Within MACE-MPA-0 (machine-learned potential), Fe9AuSn2 (Cmmm, orthorhombic) is found to have a unit-cell volume of 331.1 Å³ and a number of atoms in the cell of 24.
Within r2SCAN+rVV10, CdCl2 (R-3m, rhombohedral) is found to have a cell volume (hexagonal axes, Z = 3) of 222.0 Å³.
CaZn2O3 (Immm, orthorhombic) was studied in MACE-MPA-0 (machine-learned potential), where its unit-cell volume (Z = 2) equals 144.1 Å³.
AgCrTiS4 (P2/m, monoclinic) was studied in PET-OMat-S (machine-learned potential), where its unit-cell volume equals 134.1 Å³ and its number of formula units Z equals 1.
Within r²SCAN, Ti2Ge (Pnma, orthorhombic) is found to have a unit cell volume (12 atoms) of 190.7 Å³.
Within SCAN+rVV10, diamond cubic Sn is found to have a unit cell volume (8 atoms) of 278.7 Å³ and a volume per atom of 34.84 Å³.
TaWMo2P4 (Fmm2, orthorhombic) was studied in GGA-PBEsol, where its volume of the unit cell equals 463.4 Å³, its number of formula units Z equals 4 and its volume per atom equals 14.48 Å³.
Within rev-vdW-DF2, 3R-ZrCl2 (R3m, rhombohedral) is found to have a volume of the conventional unit cell (hexagonal axes) of 192.0 Å³, a number of atoms in the cell of 9 and a volume per atom of 21.33 Å³.
CsMgBr3 (P63/mmc) was studied in r²SCAN, where its unit cell volume (10 atoms) equals 333.1 Å³ and its volume per atom equals 33.31 Å³.
Ba2SrTiSn2O9 (P-3m1, trigonal) was studied in GGA-PBEsol, where its conventional cell volume (15 atoms) equals 199.1 Å³ and its volume per atom equals 13.27 Å³.
In7P5As2 (R3m, rhombohedral) was studied in GGA-PBE, where its unit cell volume (hexagonal axes, 42 atoms) equals 1168 Å³.
Within GGA-PBE, EuCd2As2 (P-3m1, trigonal) is found to have a unit-cell volume (Z = 1) of 127.7 Å³.
Heusler FeCo2Ge (Fm-3m) was studied in GGA-PBE, where its unit-cell volume (Z = 4) equals 188.8 Å³.
C36 NbZn2 (P6_3/mmc, hexagonal) was studied in r²SCAN, where its unit cell volume equals 353.8 Å³ and its number of formula units Z equals 8.
Within r²SCAN, La3Co2Ni4 (C2/m, monoclinic) is found to have a volume of the conventional unit cell of 339.6 Å³, a number of formula units Z of 2 and a volume per atom of 18.87 Å³.
Within r2SCAN+D3(BJ), C42H24N16O2 (P-1, triclinic) is found to have a cell volume V (Z = 1) of 879.1 Å³.
Within GGA-PBEsol, La2Cu4GeP3 (P-4m2) is found to have a volume of the unit cell of 164.4 Å³ and a number of atoms in the cell of 10.
Within TM, Hf2ZrTaSi2 (Fmm2, orthorhombic) is found to have a unit cell volume of 425.4 Å³ and a number of atoms in the cell of 24.
Within r²SCAN, NiBi3 (Pnma, orthorhombic) is found to have a unit cell volume of 441.4 Å³, a number of formula units Z of 4 and a volume per atom of 27.59 Å³.
Ti2RhC (P6_3/mmc, hexagonal) was studied in MACE-MPA-0 (machine-learned potential), where its cell volume equals 102.1 Å³, its number of atoms in the cell equals 8 and its volume per atom equals 12.76 Å³.
Within PBE+U, Sr4V2TlO9 (Fmm2, orthorhombic) is found to have a unit cell volume (Z = 4) of 930.6 Å³.
SrPoO3 (P2_12_12_1, orthorhombic) was studied in r²SCAN, where its conventional cell volume equals 331.4 Å³, its number of atoms in the cell equals 20 and its volume per atom equals 16.57 Å³.
Ta2RhAu (Pmmm, orthorhombic) was studied in r²SCAN, where its volume of the conventional unit cell (Z = 1) equals 65.36 Å³.
Mg2ScCr3O8 (C2, monoclinic) was studied in r²SCAN, where its unit cell volume equals 599.2 Å³ and its number of formula units Z equals 4.